DFT results

Mn3Mo3B8 [Pmm2] by r2SCAN -> volume of the unit cell (14 atoms) 124.0 Å³, volume per atom 8.860 Å³
BiMgBaF [P4/nmm] by PET-OMAD-S (machine-learned potential) -> volume of the unit cell 210.1 Å³, number of atoms in the cell 8
CuAu2SiTe4 [I-4] by optB88-vdW -> volume of the unit cell (16 atoms) 475.3 Å³
ZnNiLa2C [P4/mmm] by r2SCAN+SOC -> volume of the unit cell (Z = 1) 105.6 Å³
Fe2Co3Al [Cmmm] by r2SCAN -> volume of the unit cell (12 atoms) 137.2 Å³, volume per atom 11.43 Å³
Y2Ni2Ga [Immm] by HSE06 -> volume of the unit cell (Z = 2) 184.2 Å³
Ca3As2 (calcium arsenide) [Pbcn] by r2SCAN -> volume of the unit cell 600.0 Å³, number of atoms in the cell 20
AlGa2In2N5 [Imm2] by PBEsol -> volume of the unit cell (20 atoms) 253.3 Å³
TiAg2S3 [P31m] by r2SCAN+rVV10 -> volume of the unit cell (Z = 2) 235.2 Å³, volume per atom 19.60 Å³
AgLiSe [F-43m] by PET-OMAD-S (machine-learned potential) -> volume of the unit cell (Z = 4) 231.4 Å³
SnPb3Te3S [Cm] by PBEsol -> volume of the unit cell (Z = 4) 986.0 Å³
ZrRh2Cu [I4/mmm] by MS0 -> volume of the unit cell 119.2 Å³, number of formula units Z 2
Mo2Hf4La [P4/nmm] by r2SCAN -> volume of the unit cell 1536 Å³, number of formula units Z 10
IrPt2O6 [P2/m] by r2SCAN -> volume of the unit cell 769.0 Å³, number of atoms in the cell 72
AuAlSrS3 [Cmcm] by MACE-MPA-0 (machine-learned potential) -> volume of the unit cell 534.3 Å³, number of formula units Z 4, volume per atom 22.26 Å³
B20 MnSi [P213] by r2SCAN -> volume of the unit cell (Z = 4) 94.80 Å³
GdSb12As10PTe36 [Cm] by r2SCAN+rVV10 -> volume of the unit cell 3782 Å³, number of atoms in the cell 120
Hf4PbSiAs6 [I-42m] by LDA -> volume of the unit cell (Z = 2) 448.1 Å³, volume per atom 18.67 Å³
HgK2Cl4 [Cmmm] by r2SCAN+rVV10 -> volume of the unit cell (Z = 2) 454.7 Å³
ilmenite-type potassium metaantimonate by r2SCAN -> volume of the unit cell (hexagonal axes) 461.8 Å³, number of formula units Z 6
SnGe2O6 [P42/mnm] by r2SCAN -> volume of the unit cell (Z = 2) 183.6 Å³
Sr24Nb15O64Se [R3m] by r2SCAN -> volume of the unit cell (hexagonal axes, 312 atoms) 4870 Å³
BaPdO3 [P6322] by SG4 -> volume of the unit cell (10 atoms) 166.9 Å³
WSnO5 [Pm] by PET-OMat-S (machine-learned potential) -> volume of the unit cell (Z = 1) 99.53 Å³